Computed values

Compound	Space group	Case	Theory	Remark	Result
Ba6Bi3N2	I4/mmm, #139	under uniaxial strain of -1% in the [110] direction	DFT (PBEsol)	-	density of electronic states g(E) within roughly 0.4 eV on either side of the Fermi level 1.119 states/eV per atom; E(ε) − E(0) 0.431 meV atom⁻¹; uniaxial stress (+ tensile, − compressive) -0.445 GPa
Rb3NaAu2Sb2	Pm, #6	-	r2SCAN+rVV10	-	dNN(Au–Sb) 2.65 angstrom; dNN(Na–Au) 3.45 angstrom; dNN(Rb–Sb) 3.52 angstrom; dNN(Rb–Na) 3.57 angstrom; dNN(Rb–Au) 3.58 angstrom
ZrSe5	Cmcm	-	r2SCAN+D4	-	ΔHf -0.79 eV atom⁻¹
Ag2CdSnS4	Pc	holes	HSE06+SOC	-	Seebeck coefficient (1e+18 cm⁻³ doping, 900 K) 734 μV/K; Seebeck coefficient (1e+19 cm⁻³ doping, 900 K) 536 μV/K; Seebeck coefficient (1e+20 cm⁻³ doping, 900 K) 340 μV/K; Seebeck coefficient (1e+21 cm⁻³ doping, 900 K) 154 μV/K
glassy Al25Si12.5O62.5	-	Al-site Co (Co_{Al})	hybrid DFT (HSE06)	this method missed its lab check; a learned potential made the glass; HSE06 spreads holes too much in silica	site-to-site standard deviation of the vertical transition level (+1 → 0) relative to the valence band maximum 0.19 eV; site-to-site standard deviation of the vertical transition level (0 → -1) relative to the valence band maximum 0.46 eV; site-to-site standard deviation of the vertical transition level (-1 → 0) relative to the valence band maximum 0.43 eV; site-to-site standard deviation of the vertical transition level (-2 → -1) relative to the valence band maximum 0.81 eV
BaPt4As6	C2/c, #15	electron transport	HSE06+SOC	-	Seebeck coefficient (1e+18 cm⁻³ doping, 300 K) -402 μV/K; Seebeck coefficient (1e+19 cm⁻³ doping, 300 K) -213 μV/K; Seebeck coefficient (1e+20 cm⁻³ doping, 300 K) -70 μV/K; Seebeck coefficient (1e+21 cm⁻³ doping, 300 K) -24 μV/K
Fe2MnPd	Cmmm, #65	-	hybrid DFT (HSE06)	not the ground state; doubtful	ΔHf -0.09 eV atom⁻¹
diyttrium carbide	P-3m1, #164	-	r2SCAN+rVV10	-	shear modulus G 25.4 GPa; Young's modulus E 67.1 GPa; Poisson's ratio σ 0.32; volumetric mass density 4.52 g/cm3; bulk modulus −V(∂P/∂V) 61.9 GPa; universal anisotropy index A^U 5.0
NbMnGaC	P-3m1, #164	-	DFT (r2SCAN)	-	ρλ along the worst axis 50.7 ×10⁻¹⁶ Ω m²; charge-current spin polarization Pj 7 %
Ag9Ga2Sn	P4/mmm, #123	-	DFT (r2SCAN)	-	V/N 17.6 A^3/atom
BaP2O4H4	Ccce, #68	under uniaxial strain of +1% in the [001] direction	r2SCAN+D4	-	effective mass of electrons 0.72 m_0
Zr2NiGe	P2_1/m, #11	-	r2SCAN+rVV10	-	density of electronic states g(E) within roughly 0.2 eV on either side of the Fermi level 0.831 states/eV per atom
W2RhPt2	C2/m, #12	-	DFT (r2SCAN)	-	principal component of the electric field gradient at the tungsten site 8.48 ×10²¹ V/m²; principal component of the electric field gradient at the rhodium site 1.04 ×10²¹ V/m²; asymmetry parameter of the electric field gradient at Rh 0.59
Ga2GeO4	Ama2	-	DFT (r2SCAN)	-	C11 106 GPa; C12 28.0 GPa; C13 39.3 GPa; C22 62.6 GPa; C23 23.5 GPa; C33 154 GPa
Cu2MnSiS3Se	Cm, #8	P = 7.5 GPa	hybrid DFT (HSE06)	-	V/N 17.9 A^3/atom
Li2GeWO6	R3	-	DFT (r2SCAN)	-	average Bader volume of Li 3.2 Å³; average Bader volume of Ge 6.3 Å³; average Bader volume of W 8.8 Å³; average Bader volume of O 13.5 Å³